| crystal | symmetry | system | functional | remark | work function φ [eV] |
|---|---|---|---|---|---|
| TiPdAl | P63/mmc | (10-10) surface, 15.4 Å film | DFT (r2SCAN) | - | 4.88 |
| Hf3TaRu4 | P4/mmm | (104) surface | DFT (r2SCAN) | - | 4.48 |
| TbZrSb | No. 139 | (101) surface, terminated by half a plane of Zr, with Tb beneath | r2SCAN+rVV10 | - | 3.05 |
| WRu6Al5 | No. 65 | (021) surface, terminated by half a plane of Ru, with Al, Ru, Al, Ru and W beneath | DFT (r2SCAN) | - | 4.55 |
| Y2Au6Cd | No. 139 | (110) surface | DFT (r2SCAN) | - | 4.01 |
| Ba2CuZn | P63/mmc | (10-10) surface, 11.6 Å film | DFT (r2SCAN) | doubtful: the k-mesh, or the interpolation on it, may be too coarse | 2.56 |
| Sb2Se | No. 164 | (0001) surface, Sb-terminated, with Sb and Se beneath | r2SCAN+rVV10 | - | 4.57 |
| Mn2RuSn | No. 119 | (101) surface, Mn-terminated, with Sn beneath | DFT (r2SCAN) | - | 3.42 |